First-principles data

Mn4Sb2Se (space group P42/nmc) by r2SCAN+rVV10 => total magnetic moment 0.00 μB/formula unit
FeNi3Pd4 (space group C2/m, #12) by r²SCAN => total magnetic moment 7.15 μB/formula unit
Cd3Cs2Te4 (space group P2/c, #13) by r2SCAN+rVV10 => total magnetic moment 0.00 μB/formula unit
Li4Zn3Ga (space group P-4m2) by r²SCAN => total magnetic moment 0.00 μB/formula unit
CaCdP2Zn (space group P21/m, #11) by r²SCAN => total magnetic moment 0.00 μB/formula unit
Pt2Te6V (space group P-3m1, #164) by r2SCAN+D3(BJ) (remark: another spin order may be lower) => total magnetic moment 1.76 μB/formula unit
BeLa2O6Pd (space group R-3, #148) by r²SCAN => total magnetic moment 0.00 μB/formula unit
F4HgNa2 (space group Fd-3m, #227) by r²SCAN => total magnetic moment 0.00 μB/formula unit
GeS2Sn (space group Pmc21, #26) by optB86b-vdW => total magnetic moment 0.00 μB/formula unit
K3Mo2O8 (space group C2/m, #12) by r2SCAN+U (remark: the magnetic order is undecided) => total magnetic moment 1.00 μB/formula unit
GaMoO3 (space group R-3, #148) by r2SCAN+U => total magnetic moment 0.00 μB/formula unit
KMn2O3 (space group R-3m, #166) by PBE+U (remark: another spin order may be lower) => total magnetic moment 8.00 μB/formula unit
Fe2Pt (space group Fm-3m, #225) by LDA (remark: another spin order may be lower) => total magnetic moment 6.14 μB/formula unit
Co3NiV12 (space group Pmmm, #47) by r²SCAN => total magnetic moment 0.00 μB/formula unit
Hf2MnMoN2 (space group Pmma, #51) by r²SCAN => total magnetic moment 0.00 μB/formula unit
CaN2Nb (space group R-3m, #166) by r²SCAN => total magnetic moment 0.00 μB/formula unit
RuSc2Tl (space group P4/mmm, #123) by r²SCAN => total magnetic moment 0.00 μB/formula unit
As2Ge2Te (space group Cmc21, #36) by r2SCAN+rVV10 => total magnetic moment 0.00 μB/formula unit
Zn3WO5 (space group P1) by r²SCAN => total magnetic moment 0.00 μB/formula unit
GaTi4N3 (space group P63/mmc) by r²SCAN => total magnetic moment 0.00 μB/formula unit
Ba4Y2Fe2O11 (space group Pmc21) by r²SCAN => total magnetic moment 0.00 μB/formula unit
Co7Ir (space group Fm-3m, #225) by MS-B86bl => total magnetic moment 13.52 μB/formula unit
LiN3Ti2 (space group C2/c, #15) by r²SCAN => total magnetic moment 0.00 μB/formula unit
B2Ga2O7Sr (space group Cmcm, #63) by HSE => total magnetic moment 0.00 μB/formula unit